Within r2SCAN+rVV10, Tl9CeTe6 in #87 is found to have an elastic modulus c11 of 52.9 GPa, an elastic modulus c12 of 20.8 GPa, an elastic modulus c13 of 20.2 GPa, an elastic modulus c33 of 46.9 GPa, an elastic modulus c44 of 15.9 GPa and an elastic modulus c66 of 15.3 GPa.

Within r2SCAN+U, LiUSiO5 in #15 is found to have a first-neighbor distance r(Si–O) of 1.63 angstrom, a first-neighbor distance r(Li–O) of 1.92 angstrom and a first-neighbor distance r(U–O) of 2.12 angstrom.

Cu2CdSiTe4 in #82 (temperature: 600, bands: hse06, carriers: electrons, doping: 19) was studied in AMSET without the carriers' screening of phonons (r2SCAN's bands fitted to HSE06's, with spin-orbit coupling), where its fraction of electron scattering due to polar phonons in the pure crystal at 600 K equals 84 %, its polar optical phonon scattering rate of electrons in the pure crystal at 600 K equals 38.8 per ps and its n-type Seebeck coefficient S (10¹⁹ cm⁻³, 600 K, AMSET) equals -311 uV/K.

Substitutional vanadium on the Mo site in MoNi5 in #216 (x_V = 25%) was studied in PBEsol, where its density of states N(E) averaged over approximately EF ± 0.4 eV equals 0.997 states/eV per atom.

Within r2SCAN + SOC, n-type conduction in Te2Se in #160 (remark: The undoped crystal's own electrons and holes change the coefficient by 10 μV/K or more up to 10¹⁹ per cm³ at 600 K and up to 10²⁰ at 900 K, and the second set's often at heavier doping and lower temperature too. Those values hang on the gap, and on giving electrons and holes the same relaxation time. r2SCAN usually makes a gap too narrow. HSE06 gives these bands a gap of 0.41 eV) is found to have a 900 K Seebeck coefficient when doped to 1e+18 carriers per cubic centimeter of -31 uV/K, a 900 K Seebeck coefficient when doped to 1e+19 carriers per cubic centimeter of -114 uV/K, a 900 K Seebeck coefficient when doped to 1e+20 carriers per cubic centimeter of -212 uV/K and a 900 K Seebeck coefficient when doped to 1e+21 carriers per cubic centimeter of -83 uV/K.

Within r2SCAN, 189Os Mössbauer spectroscopy of MgNbOsGa in #216 is found to have an osmium isomer shift δIS (rel. to Ir-189 source) of -0.33 mm/s and an e²qQ for Os of 0.00 mm/s.

ordered ScTa0.5Nb0.5N2 in #160 (2/2 superlattice) was studied in PET-MAD-S 1.6 (machine-learned potential), where its V/N equals 11 A^3/atom.

TiPt5Si in #63 was studied in r2SCAN, where its calculated bandgap energy equals 0.0 eV.

Within r2SCAN, a randomly mixed alloy of ZrN0.267C0.733 in #225 is found to have an E_form of -1.3 eV per atom.

Within r2SCAN, a Si-site vacancy paired with substitutional P on the Si site (V_Si–P_Si) in zincblende Si0.5Ge0.5 (modeled as an ordered alloy) (remark: P_Si–v_Si(+1) can rearrange into a lower defect; P_Si–v_Si can rearrange into a lower defect; at or just beyond a band edge in HSE06) is found to have an ε(2+/1+) − Ev of -0.23 eV.

Within r2SCAN, CuInBi in #216 is found to have an unscreened free-carrier plasma energy ħω_p of 7.76 eV, a position of the lowest plasmon resonance of 12.48 eV, a −ε1/ε2 at 633 nm of 0.93, a total solar absorptance of an opaque surface of 24 %, a luminous transmittance T_lum for a 10 nm thin film of 22 % and an average interband contribution to Im(ε) in the 800–2500 nm range of 32.

Within r2SCAN+rVV10, C3H5N13O2 in #15 is found to have an energy separation ΔE to the next valence band of 0.02 eV.

Sc8C3O4N in #166 was studied in r2SCAN, where its g(EF) equals 0.13 per eV per atom.

Hole transport in calcite (CaCO3) was studied in HSE06 + SOC, where its 300 K Seebeck coefficient when doped to 1e+18 carriers per cubic centimeter equals 763 uV/K, its 300 K Seebeck coefficient when doped to 1e+19 carriers per cubic centimeter equals 565 uV/K, its 300 K Seebeck coefficient when doped to 1e+20 carriers per cubic centimeter equals 367 uV/K and its 300 K Seebeck coefficient when doped to 1e+21 carriers per cubic centimeter equals 178 uV/K.

Li3CeBi2 in P-3m1 (at 600 K) was studied in r2SCAN, where its phonon frequency below which 50% of the heat is carried equals 39 cm-1 and its phonon frequency below which 90% of the heat is carried equals 69 cm-1.

KCoO2 in #122 was studied in r2SCAN+U, where its E_above_hull equals 18 meV/atom and its mass density equals 3.66 g/cc. In the lab, KCoO2 (tetragonal, P4/nmm) shows a density of 3.65 g/cm³ (powder, directly measured, not X-ray density).

Within HSE06+D3, ordered Si0.5Ge0.5Cl2 in #31 ((100) in-plane biaxial strain of +2%) is found to have a calculated Eg^dir of 2.981 eV, a strain energy of 0.438 meV/atom and a mean in-plane stress σ∥ (positive = tensile) of 0.206 GPa.

Ba3NF3 in P21/m was studied in r2SCAN, where its electron DOS mass mde equals 1.4 m₀, its electron effective density of states (Nc) at 300 K equals 4.3e+19 cm⁻³, its spacing of the two lowest CBs equals 0.04 eV, its hole effective mass mp* equals 4.5 m₀, its valence-band density-of-states effective mass equals 8.2 m₀ and its 300 K effective density of valence-band states NV equals 5.9e+20 cm⁻³.

Pd5PbSi in P4/mmm was studied in r2SCAN, where its number of electrons in occupied 3p states per Si atom equals 2.7 and its occupied Si 3p band center relative to the Fermi level equals -4.21 eV.

Within r2SCAN, Hf2TiNi2 in #127 is found to have a Vzz(Hf) of 6.80 ×10²¹ V/m², a ηQ(Hf) of 0.46, a Hf quadrupolar coupling constant CQ (absolute value) of 554 MHz, a highest nuclear quadrupole resonance frequency of hafnium of 116 MHz, a Vzz(Ti) of 2.77 ×10²¹ V/m² and a ηQ(Ti) of 0.00.

Within r2SCAN+rVV10 shifted to the HSE06 gap, C12H18BrNO3 in P21 is found to have a refractive index n (λ → ∞) of 1.67, a high-frequency relative permittivity of 2.79, a refractive index at 589 nm of 1.70, an optical birefringence (λ → ∞) of 0.100, a 589 nm birefringence of 0.117 and an Abbe number of 30.

MnCo2Bi3S6 in #12 was studied in r2SCAN (remark: doubtful: it includes the strain energy of another functional's geometry), where its E_form equals -0.4 eV per atom.

SnCd3SSe3 in #160 (at 0.5 GPa) was studied in SevenNet-l3i5 (machine-learned potential), where its lowest ω_opt(Γ) (< 0 if imaginary) equals 32.96 cm-1.

Within r2SCAN+rVV10 with HSE06 band edges, an I-42d CdGeAs2(110)/F-43m CdS(110) stack (remark: not checked against measurements) is found to have a valence band lineup (CdGeAs2 measured from CdS) of 1.37 eV and a conduction band lineup (CdGeAs2 measured from CdS) of -0.29 eV.